DFT results

Q: What does r²SCAN give for K5Pr4Si4O16F in I-4 (absolute temperature 600 K)?
A: The lattice thermal conductivity within one 100 nm grain (a) is 1.1 W/(m K), the lattice thermal conductivity within one 100 nm grain (b) is 1.1 W/(m K) and the lattice thermal conductivity within one 100 nm grain (c) is 1.4 W/(m K).

Task: estimate the r2SCAN+U result for FeRhF6 in R-3 (absolute temperature 300 K).
Answer: lattice thermal conductivity within one 100 nm grain (a) 8.1 W/(m K), lattice thermal conductivity within one 100 nm grain (b) 8.1 W/(m K) and lattice thermal conductivity within one 100 nm grain (c) 12 W/(m K)